Simulation summary

Q: What does LDA give for ZrTeS₄ (P2/m)?
A: The unit cell volume (6 atoms) is 133.1 Å³.

Task: estimate the PBEsol result for CaZnRuSi2 (I-4m2).
Answer: unit-cell volume 165.1 Å³, number of formula units Z 2 and volume per atom 16.51 Å³

Q: What does r²SCAN+rVV10 give for RbSc₇Ta₂B₁₆O₂ (R3̄m)?
A: The unit-cell volume (hexagonal axes) is 866.9 Å³ and the number of formula units Z is 3.

Task: estimate the r2SCAN result for Sc5Ga2Sn (I4/mcm).
Answer: cell volume V (32 atoms) 692.8 Å³

Task: estimate the HSE06 result for GaGe2P (R3m).
Answer: volume of the unit cell (hexagonal axes, Z = 3) 260.6 Å³

Q: What does HISS give for BeHg₃S₄ (I4̄2m)?
A: The volume of the unit cell is 351.3 Å³, the number of atoms in the cell is 16 and the volume per atom is 21.96 Å³.

Q: What does r2SCAN give for BeZnTe₂ (P3m1)?
A: The conventional cell volume (Z = 1) is 102.4 Å³.

Task: estimate the r²SCAN+D3(BJ) result for HfZr₂S₂Te₃Se (P1).
Answer: unit cell volume 494.8 Å³ and number of formula units Z 2

Q: What does LDA give for InAlO3 (R-3c)?
A: The volume of the unit cell (hexagonal axes) is 290.9 Å³ and the number of atoms in the cell is 30.

Task: estimate the PBEsol result for Co5Al2Ga4 (Imm2).
Answer: volume of the unit cell (22 atoms) 267.0 Å³

Task: estimate the r2SCAN result for Zr₄CuP₅ (P3̄m1).
Answer: unit-cell volume 178.0 Å³ and number of atoms in the cell 10

Task: estimate the WC result for CaHBr (P63/mmc).
Answer: unit-cell volume 110.6 Å³, number of atoms in the cell 6 and volume per atom 18.43 Å³

Task: estimate the r2SCAN result for Hg₄S₃Se (Pmm2).
Answer: volume of the unit cell 215.1 Å³ and number of formula units Z 1

Task: estimate the PET-OMat-S (machine-learned potential) result for zinc-blende InP (F-43m).
Answer: unit cell volume 211.6 Å³ and number of formula units Z 4

Q: What does PBEsol give for ordered CaZn₂Si₀.₅Ge₁.₅ (Amm2) (remark: doubtful: it relaxed to a cell whose proportions differ from the given one's by over 8%)?
A: The volume of the unit cell is 369.8 Å³ and the number of atoms in the cell is 20.

Q: What does MACE-MPA-0 (machine-learned potential) give for Fe (Fm3̄m)?
A: The unit cell volume is 41.18 Å³ and the number of atoms in the cell is 4.

Q: What does SevenNet-0 (machine-learned potential) give for GaAlS₃ (C2/m)?
A: The unit cell volume (20 atoms) is 385.9 Å³.

Task: estimate the PET-OMAD-S+D3(BJ) (machine-learned potential) result for WSSe (P-3m1).
Answer: volume of the conventional unit cell 106.1 Å³, number of atoms in the cell 6 and volume per atom 17.68 Å³

Task: estimate the PBE+D3 result for wurtzite CdSe (P63mc).
Answer: cell volume V 115.5 Å³ and number of atoms in the cell 4

Q: What does LDA give for NiCrO₄ (C2/m)?
A: The unit cell volume is 113.8 Å³ and the number of formula units Z is 2.

Q: What does r²SCAN+rVV10 give for RuTaO₅ (Cc)?
A: The volume of the unit cell is 314.2 Å³ and the number of formula units Z is 4.

Q: What does PET-OMat-S (machine-learned potential) give for RhCo3P (Pm-3m)?
A: The unit-cell volume is 68.68 Å³, the number of formula units Z is 1 and the volume per atom is 13.74 Å³.

Task: estimate the r2SCAN result for Ir₃Zn (I4/mmm).
Answer: conventional cell volume 111.8 Å³ and number of formula units Z 2

Q: What does EAM (force field) give for PtPd (I41/amd)?
A: The unit cell volume (Z = 4) is 117.8 Å³.